First-principles data

Q: What does r²SCAN give for AuAl?
A: The excess volume relative to the pure elements is 2.63 %, the heat of formation (ΔH_form) is -78.10 kJ/mol and the decomposition energy (compound minus competing phases) is -0.76 kJ/mol.

Q: What does r²SCAN give for Cu₉Al₄ with 8 of 16 Al atoms replaced by In?
A: The excess volume relative to the pure elements is -7.01 %, the heat of formation (ΔH_form) is -0.123 eV/atom and the decomposition energy (compound minus competing phases) is 0.013 eV/atom.

Task: estimate the r²SCAN result for Ag3Sn with Pt on 9 of 18 Ag sites (remark: it fails the test of stability).
Answer: excess volume relative to the pure elements -9.19 %, heat of formation (ΔH_form) -0.222 eV/atom and decomposition energy (compound minus competing phases) 0.13 eV/atom

Task: estimate the r²SCAN result for Cu₃Sn with 1 of 10 Sn atoms replaced by Ga.
Answer: excess volume relative to the pure elements -9.33 %, heat of formation (ΔH_form) -0.0098 eV/atom and decomposition energy (compound minus competing phases) 0.0230 eV/atom

Q: What does r²SCAN give for the Pd₃Ga₇ IMC?
A: The excess volume relative to the pure elements is -5.59 %, the heat of formation (ΔH_form) is -406 kJ/mol and the decomposition energy (compound minus competing phases) is -22 kJ/mol.

Task: estimate the r²SCAN result for NiAl with 5 of 10 Al atoms replaced by In (remark: it fails the test of stability).
Answer: excess volume relative to the pure elements -15.0 %, heat of formation (ΔH_form) -0.382 eV/atom and decomposition energy (compound minus competing phases) 0.066 eV/atom

Q: What does r²SCAN give for the Pt₂Ga₃ IMC?
A: The excess volume relative to the pure elements is -7.18 %, the heat of formation (ΔH_form) is -310.0 kJ/mol, the decomposition energy (compound minus competing phases) is 2.75 kJ/mol, the Young's modulus of elasticity is 128 GPa, the bulk modulus is 152 GPa and the isotropic shear modulus G is 47 GPa.

Task: estimate the r²SCAN result for Ag₃Sn with 4 of 18 Ag atoms replaced by Fe and 1 of 6 Sn atoms by Zn (remark: it fails the test of stability).
Answer: excess volume relative to the pure elements -4.49 %, heat of formation (ΔH_form) 0.0993 eV/atom and decomposition energy (compound minus competing phases) 0.11 eV/atom

Q: What does r²SCAN give for Ni₃Sn with 7 of 18 Ni atoms replaced by Au and 3 of 6 Sn atoms by Pb (remark: it fails the test of stability)?
A: The excess volume relative to the pure elements is -8.78 %, the heat of formation (ΔH_form) is 0.0641 eV/atom and the decomposition energy (compound minus competing phases) is 0.17 eV/atom.

Task: estimate the r²SCAN result for Cu₅Zn₈ with 4 of 10 Cu atoms replaced by Pt.
Answer: excess volume relative to the pure elements -2.01 %, heat of formation (ΔH_form) -0.294 eV/atom and decomposition energy (compound minus competing phases) 0.0034 eV/atom

Q: What does r²SCAN give for Cu2Al3 with Pd on 1 of 8 Cu sites and Zn on 1 of 12 Al sites?
A: The excess volume relative to the pure elements is 3.09 %, the heat of formation (ΔH_form) is -0.279 eV/atom and the decomposition energy (compound minus competing phases) is -0.0092 eV/atom.

Q: What does r²SCAN give for Ni5Al3 with Pb on 4 of 9 Al sites (remark: it fails the test of stability)?
A: The excess volume relative to the pure elements is -9.98 %, the heat of formation (ΔH_form) is -0.1650 eV/atom and the decomposition energy (compound minus competing phases) is 0.1886 eV/atom.

Q: What does r²SCAN give for Ag₅Zn₈ with 2 of 16 Zn atoms replaced by In?
A: The excess volume relative to the pure elements is -2.12 %, the heat of formation (ΔH_form) is -0.0165 eV/atom and the decomposition energy (compound minus competing phases) is 0.021 eV/atom.

Task: estimate the r²SCAN result for Ni5Ga3.
Answer: excess volume relative to the pure elements -16.51 %, heat of formation (ΔH_form) -277.12 kJ/mol, decomposition energy (compound minus competing phases) -3.12 kJ/mol, Young's modulus of elasticity 197.800 GPa, bulk modulus 187.4 GPa and isotropic shear modulus G 74.7 GPa

Task: estimate the r²SCAN result for Pt7Sb with Pb on 1 of 3 Sb sites.
Answer: excess volume relative to the pure elements -7.58 %, heat of formation (ΔH_form) -0.0841 eV/atom and decomposition energy (compound minus competing phases) 0.021 eV/atom

Q: What does r²SCAN give for the CuGa₂ IMC?
A: The excess volume relative to the pure elements is -8.57 %, the heat of formation (ΔH_form) is -22.68 kJ/mol, the decomposition energy (compound minus competing phases) is -6.27 kJ/mol, the Young's modulus of elasticity is 113.200 GPa, the bulk modulus is 95.4 GPa and the isotropic shear modulus G is 43.4 GPa.

Q: What does r²SCAN give for Cu10Sn3 with Zn on 8 of 20 Cu sites (remark: it fails the test of stability)?
A: The excess volume relative to the pure elements is -3.52 %, the heat of formation (ΔH_form) is 0.0481 eV/atom and the decomposition energy (compound minus competing phases) is 0.13 eV/atom.

Task: estimate the r²SCAN result for Ni₂Al₃ with 4 of 8 Ni atoms replaced by Zn and 6 of 12 Al atoms by Sb (remark: it fails the test of stability).
Answer: excess volume relative to the pure elements -4.40 %, heat of formation (ΔH_form) -0.106 eV/atom and decomposition energy (compound minus competing phases) 0.25 eV/atom

Q: What does r²SCAN give for the Ni₅Al₃ IMC?
A: The excess volume relative to the pure elements is -9.59 %, the heat of formation (ΔH_form) is -431.60 kJ/mol and the decomposition energy (compound minus competing phases) is -6.80 kJ/mol.

Q: What does r²SCAN give for Au₅Sn with 4 of 20 Au atoms replaced by Zn and 1 of 4 Sn atoms by Al (remark: it fails the test of stability)?
A: The excess volume relative to the pure elements is 0.04 %, the heat of formation (ΔH_form) is -0.1301 eV/atom and the decomposition energy (compound minus competing phases) is 0.0549 eV/atom.

Q: What does r²SCAN give for AuIn2 with Co on 1 of 7 Au sites?
A: The excess volume relative to the pure elements is -0.57 %, the heat of formation (ΔH_form) is -0.2608 eV/atom and the decomposition energy (compound minus competing phases) is 0.0067 eV/atom.

Task: estimate the r²SCAN result for AuIn₂ with 3 of 7 Au atoms replaced by Co and 7 of 14 In atoms by Sb (remark: it fails the test of stability).
Answer: excess volume relative to the pure elements -6.08 %, heat of formation (ΔH_form) -0.0584 eV/atom and decomposition energy (compound minus competing phases) 0.17 eV/atom

Task: estimate the r²SCAN result for the PtGa₂ IMC.
Answer: excess volume relative to the pure elements -2.71 %, heat of formation (ΔH_form) -182.4 kJ/mol, decomposition energy (compound minus competing phases) -12.6 kJ/mol, Young's modulus of elasticity 66.7 GPa, bulk modulus 135 GPa and isotropic shear modulus G 24 GPa

Q: What does r²SCAN give for Ni₃In₇ with 2 of 6 Ni atoms replaced by Pd and 6 of 14 In atoms by Zn (remark: it fails the test of stability)?
A: The excess volume relative to the pure elements is -3.83 %, the heat of formation (ΔH_form) is -0.1695 eV/atom and the decomposition energy (compound minus competing phases) is 0.1194 eV/atom.